Simulation summary

At the an independent-particle absorption spectrum (r2SCAN, shifted to G0W0's gap) level, Sr2FeH6 in Fm-3m (gap: G0W0, wavelength: 589, thickness: 500) (remark: on G0W0's gap) shows an absorption coefficient at 589 nm of 0.00 per μm, a theoretical maximum solar cell efficiency for a film 500 nm thick of 1.8 %, an optical constant n at 589 nm of 2.03, a birefringence (λ = 589 nm) of 0.000 and an Abbe number (νd) of 24.3.